Computed values

intermetallic Zr₅Ga₃ (space group I4/mcm, No. 140) was studied in PET-OMAD-S (machine-learned potential), where its unit cell volume (32 atoms) equals 618.7 Å³.
Within r2SCAN meta-GGA, lithium palladium hydride (Li₂Pd₂H₃) (space group Cmmm, No. 65) is found to have a unit cell volume of 121.7 Å³, a number of atoms in the cell of 14 and a volume per atom of 8.690 Å³.
copper scandium chloride (CuScCl₄) (space group I-4, No. 82) was studied in vdW-DF-cx, where its unit cell volume equals 296.1 Å³, its number of formula units Z equals 2 and its volume per atom equals 24.68 Å³.
Within PET-MAD-S 1.6+D3(BJ) (machine-learned potential), ZnGa₂S₂Te₂ (space group P1, No. 1) is found to have a unit cell volume of 176.4 Å³ and a number of atoms in the cell of 7.